First-principles data

Formula  Space group  System  Method  Remark  Result
monoclinic KCr5S8  C2/m, monoclinic  -  DFT-r2SCAN  -  average atomic basin volume of potassium from Bader analysis 21.4 Å^3; average atomic basin volume of chromium from Bader analysis 9.5 Å^3; average atomic basin volume of sulfur from Bader analysis 23.8 Å^3
trigonal Y3Sc2InN6  P3m1, trigonal  -  DFT-r2SCAN  -  average electron effective mass 0.35 m₀
I4/mmm In (101) on I-42d CuInSe2 (101)  -  -  r2SCAN+rVV10  this method failed a lab check: work of separation  interface separation energy 0.74 J m-2
monoclinic Tl2MoI2Cl4  C2/m, monoclinic  -  r2SCAN+U+rVV10  -  spacing between the uppermost valence band and the next one of like spin 0.05 eV
orthorhombic HCl (hydrogen chloride)  Pnma, orthorhombic  at p = 3 GPa  HSEsol  -  calculated minimum direct energy gap 7.295 eV; directionally averaged hole effective mass (harmonic mean) 1.158 m₀
orthorhombic Cd2ZnSe2S  Cmc2_1, orthorhombic  conduction electrons  HSE06+SOC  -  maximum power factor per unit relaxation time (PF/τ) at room temperature 1.5 ×10¹⁰ W/(m K² s); maximum power factor per unit relaxation time (PF/τ) at 600 K 4.1 ×10¹⁰ W/(m K² s); maximum power factor per unit relaxation time (PF/τ) at 900 K 7.4 ×10¹⁰ W/(m K² s)
tetragonal Ga2O3 (gallium oxide)  I4/m, tetragonal  -  a fit to the RPA's screening (on r2SCAN's bands)  -  range-separation parameter 1.32 Å⁻¹
monoclinic GeSi2O6  C2/c, monoclinic  -  DFT-HSE06  -  high-frequency dielectric constant 2.35; real part of the refractive index 1.53; refractive index anisotropy (Δn) 0.048; below-gap reflectance 0.044; electronic contribution to the polarizability 9.31 Å³ per formula unit
rhombohedral RbTl2UCl6  R3, rhombohedral  -  DFT-HSE06  -  calculated direct band gap 2.86 eV
FePd4Ag2  R-3m  -  DFT-r2SCAN  -  logarithmic volume derivative of the magnetic moment 0.38; bulk modulus (K) 152 GPa
a-O66.67Si33.33  -  Co replacing Si  DFT-HSE06  this method failed its lab check; a learned potential made the glass; HSE06 spreads holes too much in silica  standard deviation of the (+1/0) trap level above EV among sites 0.15 eV; standard deviation of the (0/-1) trap level above EV among sites 0.11 eV; standard deviation of the (-1/-2) trap level above EV among sites 0.15 eV
orthorhombic CaHoCuSe3  Cmcm, orthorhombic  -  r2SCAN shifted to the HSE06 gap  -  static index of refraction (electronic only) 2.62; high-frequency dielectric constant 6.84; real part of the complex refractive index at 589 nm 2.85; long-wavelength Δn 0.055; birefringence at 589 nm 0.071; photon energy at which the direct absorption coefficient reaches 1 μm⁻¹ 2.52 eV
cubic CuCo5Te8  F-43m, cubic  -  DFT-r2SCAN  -  μ0M 0.076 T; electron spin polarisation at εF 40 %
monoclinic BaSrPtO3  C2/m, monoclinic  -  r2SCAN shifted to the HSE06 gap  -  calculated energy difference ΔE (absorption onset minus band gap) 0.55 eV; photon energy at which the direct absorption coefficient reaches 10 μm⁻¹ 3.53 eV; direct absorption coefficient at 589 nm 0.00 per μm; ideal solar conversion efficiency of a 0.5 micron thick PV cell without phonon-assisted absorption 10.6 %
cubic YNiRhIn  F-43m, cubic  -  DFT-r2SCAN  -  reflectance at 450 nm 52 %; reflectance at 550 nm 46 %; reflectance at 633 nm 50 %; reflectance at 650 nm 50 %
rhombohedral PbSc3(BO3)4  R32, rhombohedral  -  DFT-r2SCAN  -  total spin magnetic moment with spin-orbit coupling 0.75 μB per formula unit
monoclinic RbLiMg3O4  Cm, monoclinic  using the RbLiCd3O4 cell parameters  DFT-HSE06  -  lowest ω_opt(Γ) (< 0 if imaginary) 55.77 cm⁻¹
trigonal ordered Sn0.25Ge1.75C  P3m1, trigonal  uniaxial [11-20] strain of -0.5%  DFT-r2SCAN  -  lowest ω_opt(Γ) (< 0 if imaginary) 44.68 cm⁻¹
periclase (magnesium oxide)  -  complex formed by Li replacing Mg and Ga replacing Mg  DFT-r2SCAN  -  (2-/0) transition level above the valence band 5.33 eV
Mg2Zn2S3Te  Amm2  at 3 GPa  PET-OMat-S (machine-learned potential)  -  mean atomic volume 23 Å3/atom
trigonal Ag2Au9Al4  P-3m1, trigonal  -  DFT-r2SCAN  -  Re εr at 633 nm wavelength -18; imaginary part of the dielectric function at 633 nm 11
4H-aluminum nitride  -  -  DFT-r2SCAN  -  average Bader charge of Al 2.48 e; average Bader charge of N -2.48 e
La2MgAu4Al3  P-4m2  -  DFT-r2SCAN  -  L* 80; a* -2; CIE 1976 b* coordinate 7; CIE 1976 a,b chroma 8
Pd5SnTe2  I4/mmm  -  r2SCAN+D3(BJ)-ATM+SOC  -  mean atomic volume 20 Å3/atom